Simulation summary

triclinic C13H9N2O3ReS (space group P-1, No. 2) by r²SCAN+rVV10 → conduction-band effective mass 5.10 m₀